DFT results

orthorhombic InS(010) on top of hexagonal SrIn$_{2}$P$_{2}$(10$\bar{1}$0) | r²SCAN+rVV10 with HSE06 band edges | valence offset (film less substrate): -1.26 eV | conduction offset (film less substrate): -0.38 eV